DFT results

With r2SCAN meta-GGA, we obtain for NH₄In₂Br₃ (space group P2, no. 3) a volume of the conventional unit cell (Z = 1) of 197.0 Å³.